First-principles data

According to r2SCAN+rVV10, NpLaCs<sub>2</sub>Se<sub>4</sub> [P-3m1] has an electron effective mass of 0.47 electron masses.